Computed values

At the r2SCAN with HSE06 band edges level, Cr on Sn's site in NaSn2(PO4)3 [R-3c] shows a (−1/0) thermodynamic transition level above the valence band edge of 2.14 eV and a (−1/0) thermodynamic transition level below the conduction band edge of 3.22 eV.

At the r2SCAN+rVV10 shifted to the HSE06 gap level, P3N3Cl3F3 [Cmc2_1, orthorhombic] shows a direct-transition absorption onset at α = 1 × 10⁴ cm⁻¹ of 7.25 eV, a calculated offset of the absorption onset above the band gap of 0.31 eV, a direct-transition absorption onset at α = 10 × 10⁴ cm⁻¹ of 7.77 eV, a direct absorption coefficient at 589 nm of 0.00 per μm and a photovoltaic efficiency limit of a 0.5 μm film from direct optical transitions of 0.0 %.

According to r2SCAN, Sn2Pt9Ge [P4/mmm, tetragonal] has an interband contribution to ε_2 at 3 eV of 21 and an interband contribution to ε_2 at 5 eV of 9.3.

At the r2SCAN level, YbClF [P4/nmm] shows an average electron effective mass of 0.61 m_e.

At the r2SCAN and r2SCAN+rVV10 level, BiPS4 [Ibca] (remark: has imaginary modes) shows an optical permittivity ε_opt of 7.49, a refr. index of 2.74, a birefringence of 0.034, a R (below E_g) of 0.216, an electronic polarizability of 23.4 Å³ per formula unit and an ω_LO,max of 579 cm^-1.

According to r2SCAN with spin–orbit coupling, free carriers (electrons) in Ba2SrP2O8 [R-3m, rhombohedral] has a thermopower at 600 K for a doping level of 1e+18 cm⁻³ of -702 uV/K, a thermopower at 600 K for a doping level of 1e+19 cm⁻³ of -504 uV/K, a thermopower at 600 K for a doping level of 1e+20 cm⁻³ of -308 uV/K and a thermopower at 600 K for a doping level of 1e+21 cm⁻³ of -130 uV/K.

According to r2SCAN+rVV10 with HSE06 band edges, a Se-on-Si antisite defect (SeSi) in Ba2SiSe4 [P2_1/m, monoclinic] (remark: further charges may be stable) has a zero-phonon line for electron capture in charge state -1 of 1.66 eV, a lattice relaxation energy for electron capture by the -1 charge state of 0.80 eV, an avg. phonon energy (e⁻ capture at q = -1) of 17 meV, a lower bound on the Huang–Rhys factor S for electron capture in charge state -1 of 46.5, a classical barrier for electron capture by multiphonon emission at a center of charge -1 of 0.23 eV and a photoluminescence peak energy for radiative recombination of a conduction-band electron with the defect in charge state -1 of 0.86 eV.

According to r2SCAN, NiMgY [C2/m, monoclinic] has a spectral reflectance R(λ) at 450 nm of 54 %, a spectral reflectance R(λ) at 550 nm of 55 %, a spectral reflectance R(λ) at 633 nm of 61 % and a spectral reflectance R(λ) at 650 nm of 62 %.

According to r2SCAN, Bi2IrHf6 [P-62m, hexagonal] has a DOS at the Fermi level (SOC included) of 0.51 per eV per atom.

At the r2SCAN level, RuFe4W [F-43m, cubic] shows an optical dielectric constant (real part, 633 nm) of -3.0 and an imaginary part of the relative permittivity at 633 nm of 43.

At the r2SCAN+U level, V4Ga2O9 [C2/c, monoclinic] shows a distance to the convex hull of 34 meV/atom and a D_calc of 5.38 g/cm^3.

According to PBEsol+DMFT at 600 K with a fixed double counting, paramagnetic, antiperovskite TlTi3C (double counting: fixed, bands: pbesol, kelvin: 600) has a PM-state E_gap (DMFT) of 0.0 eV, a DMFT mass enhancement of 1.32, a Sommerfeld parameter γ per f.u. in dynamical mean-field theory (DMFT) of 12.8 mJ/(mol K²), a largest long-lived local moment along one axis in paramagnetic DMFT of 0.21 Bohr magnetons and a max. local √⟨m_z²⟩ (DMFT) of 1.62 Bohr magnetons.

At the r2SCAN level, Ni4Er3Ge4 [Immm, orthorhombic] shows a D_calc of 9.56 g/cm^3, an energy relative to competing phases of 10 meV/atom and a D(E_F) of 0.52 per eV per atom.

According to r2SCAN, CuTi2 [I4/mmm, tetragonal] (at 300 K) has a phonon frequency below which 50% of the heat is carried of 83 cm^-1 and a phonon frequency below which 90% of the heat is carried of 222 cm^-1.

At the r2SCAN+rVV10 level, amorphous Si0.341C0.659:H (9 at.% H, ρ = 2.423 g/cm³) (remark: a learned potential made the glass) shows a pressure of -0.7 GPa.

At the r2SCAN with spin–orbit coupling level, BaMn2Ti2O7 [Imm2] shows a MAE per unit volume of 0.13 MJ/m³ and a magnetic anisotropy energy (MAE) of 0.066 meV per magnetic atom.